r2SCAN meta-GGA predicts that amorphous SiO2/HfO2 with a mixed-oxide dipole layer (50% Al, 50% Po) (remark: a learned potential made the glass) has an added thickness of 2.58 angstrom and an energy per cation with respect to the bulk crystalline oxide of 0.135 eV. r2SCAN meta-GGA predicts that a stack with Ba oxide between amorphous SiO2 and amorphous HfO2 (remark: a learned potential made the glass) has an added thickness of 3.11 angstrom and an energy per cation with respect to the bulk crystalline oxide of -1.42 eV.